First-principles data

Compound, Space group, Theory, Interband contribution to ε_2 at 0.5 eV, Interband contribution to ε_2 at 0.75 eV, Interband contribution to ε_2 at 1 eV, Interband contribution to ε_2 at 1.25 eV, Interband contribution to ε_2 at 1.5 eV, Interband contribution to ε_2 at 2 eV
V4AlC2As, "P-6m2, no. 187", r2SCAN, 49, 37, 30, 33, 35, 20
Hf3TaRh2, "P4/mmm, no. 123", r2SCAN, 63, 53, 49, 39, 31, 14